Computed values

At the SevenNet-l3i5 (machine-learned potential) level, W3Mn in Fm-3m shows a cell volume (16 atoms) of 236.4 Å³ and a volume per atom of 14.78 Å³.
At the PBEsol+D3 level, BaMgS2 in Cmcm shows a unit cell volume of 403.4 Å³ and a number of formula units Z of 4.
According to DFT-PBEsol, MgSnO3 in R32 has a unit cell volume (hexagonal axes, Z = 6) of 339.4 Å³.
According to DFT-PBE, GaAlP2 in R3m has a unit cell volume (hexagonal axes) of 250.4 Å³ and a number of formula units Z of 3.
At the HISS+SOC level, AgSbO3 in C2/m shows a unit cell volume of 280.1 Å³, a number of atoms in the cell of 20 and a volume per atom of 14.01 Å³.
According to DFT-PBEsol, TiMoRu2 in P4/mmm has a conventional cell volume (Z = 1) of 57.03 Å³.
According to DFT-HSE06, Ga2Al4AsSb5 in P3m1 has a cell volume V (Z = 1) of 337.3 Å³.
According to r2SCAN+rVV10, NaCaBiCl6 in P312 has a unit-cell volume of 243.8 Å³, a number of formula units Z of 1 and a volume per atom of 27.09 Å³.
According to DFT-r2SCAN, Zr6GeSi in P-6m2 has a unit-cell volume of 161.2 Å³ and a number of formula units Z of 1.
According to MACE-MPA-0 (machine-learned potential), GaAl3O6 in R32 has a volume of the unit cell (hexagonal axes) of 543.0 Å³ and a number of formula units Z of 6.
According to DFT-r2SCAN, In2GaAsSb2 in Pm has a conventional cell volume of 370.0 Å³ and a number of formula units Z of 2.
According to DFT-PBEsol, Mg2Cd3SSe4 in Cm has a unit-cell volume of 532.9 Å³, a number of atoms in the cell of 20 and a volume per atom of 26.65 Å³.